Ag2Cu3F8 (C2/m)
functional: optPBE-vdW
magnetization M: 0.23 Bohr magnetons per atom